Calculated properties

Q: What does DFT (r2SCAN) give for intermetallic V6MoRh [No. 65]?
A: The stiffness coefficient c11 is 389 GPa, the stiffness coefficient c12 is 141 GPa, the stiffness coefficient c13 is 140 GPa, the stiffness coefficient c22 is 301 GPa, the stiffness coefficient c23 is 222 GPa and the stiffness coefficient c33 is 309 GPa.

Q: What does DFT (r2SCAN) give for intermetallic Lu6Cu23 [No. 225]?
A: The stiffness coefficient c11 is 154 GPa, the stiffness coefficient c12 is 99.3 GPa and the stiffness coefficient c44 is 57.3 GPa.

Q: What does DFT (r2SCAN) give for the strontium palladium gallium silicide Sr2Pd4Ga3Si [No. 115]?
A: The stiffness coefficient c11 is 135 GPa, the stiffness coefficient c12 is 54.6 GPa, the stiffness coefficient c13 is 80.6 GPa, the stiffness coefficient c33 is 113 GPa, the stiffness coefficient c44 is 33.9 GPa and the stiffness coefficient c66 is 8.2 GPa.

Task: estimate the DFT (r2SCAN) result for Zr4C2P [Cmcm].
Answer: stiffness coefficient c11 344 GPa, stiffness coefficient c12 102 GPa, stiffness coefficient c13 98.1 GPa, stiffness coefficient c22 283 GPa, stiffness coefficient c23 134 GPa and stiffness coefficient c33 289 GPa

Q: What does DFT (r2SCAN) give for LaAgOS (lanthanum silver oxysulfide) [No. 100]?
A: The stiffness coefficient c11 is 148 GPa, the stiffness coefficient c12 is 56.2 GPa, the stiffness coefficient c13 is 50.3 GPa, the stiffness coefficient c33 is 92.6 GPa, the stiffness coefficient c44 is 12.5 GPa and the stiffness coefficient c66 is 51.5 GPa.

Task: estimate the DFT (r2SCAN) result for Ti4Ru5In [P4/mmm].
Answer: stiffness coefficient c11 414 GPa, stiffness coefficient c12 122 GPa, stiffness coefficient c13 129 GPa, stiffness coefficient c33 373 GPa, stiffness coefficient c44 90.0 GPa and stiffness coefficient c66 100 GPa

Q: What does DFT (r2SCAN) give for AlB2-type BaGa2?
A: The stiffness coefficient c11 is 86.8 GPa, the stiffness coefficient c12 is 29.8 GPa, the stiffness coefficient c13 is 15.9 GPa, the stiffness coefficient c33 is 75.7 GPa and the stiffness coefficient c44 is 26.2 GPa.

Task: estimate the DFT (r2SCAN) result for ScPd9Zn2 [P4/mmm].
Answer: stiffness coefficient c11 192 GPa, stiffness coefficient c12 152 GPa, stiffness coefficient c13 151 GPa, stiffness coefficient c33 193 GPa, stiffness coefficient c44 72.5 GPa and stiffness coefficient c66 71.0 GPa

Task: estimate the DFT (r2SCAN) result for the titanium ruthenium silicide Ti6RuSi2 [No. 189].
Answer: stiffness coefficient c11 244 GPa, stiffness coefficient c12 102 GPa, stiffness coefficient c13 105 GPa, stiffness coefficient c33 200 GPa and stiffness coefficient c44 85.4 GPa

Task: estimate the DFT (r2SCAN) result for intermetallic ZrTiNi [No. 62].
Answer: stiffness coefficient c44 55.1 GPa, stiffness coefficient c55 30.8 GPa and stiffness coefficient c66 73.0 GPa

Q: What does DFT (r2SCAN) give for intermetallic MnFeRh4Al2 [No. 123]?
A: The stiffness coefficient c11 is 370 GPa, the stiffness coefficient c12 is 118 GPa, the stiffness coefficient c13 is 143 GPa, the stiffness coefficient c33 is 338 GPa, the stiffness coefficient c44 is 128 GPa and the stiffness coefficient c66 is 98.7 GPa.

Task: estimate the r2SCAN+U result for FeGeF6 [No. 2].
Answer: stiffness coefficient c11 51.9 GPa, stiffness coefficient c12 1.8 GPa, stiffness coefficient c13 30.7 GPa, stiffness coefficient c22 54.2 GPa, stiffness coefficient c23 28.2 GPa and stiffness coefficient c33 93.1 GPa

Task: estimate the DFT (r2SCAN) result for JDF-L1 (Na2TiSi4O11·2H2O).
Answer: stiffness coefficient c11 108 GPa, stiffness coefficient c12 53.8 GPa, stiffness coefficient c13 29.8 GPa, stiffness coefficient c33 58.0 GPa, stiffness coefficient c44 20.5 GPa and stiffness coefficient c66 55.2 GPa

Task: estimate the DFT (r2SCAN) result for the calcium iridium oxide Ca2IrO4 [No. 61].
Answer: stiffness coefficient c44 59.8 GPa, stiffness coefficient c55 65.9 GPa and stiffness coefficient c66 91.5 GPa

Q: What does DFT (r2SCAN) give for Sr2Ag3In4Sn [P-4m2]?
A: The stiffness coefficient c11 is 74.0 GPa, the stiffness coefficient c12 is 28.5 GPa, the stiffness coefficient c13 is 45.9 GPa, the stiffness coefficient c33 is 82.2 GPa and the stiffness coefficient c66 is 21.4 GPa.

Q: What does r2SCAN+rVV10 give for LaYIn2Se4 [P2/m]?
A: The stiffness coefficient c11 is 72.2 GPa, the stiffness coefficient c12 is 21.1 GPa, the stiffness coefficient c13 is 27.9 GPa, the stiffness coefficient c22 is 70.6 GPa, the stiffness coefficient c23 is 27.4 GPa and the stiffness coefficient c33 is 67.2 GPa.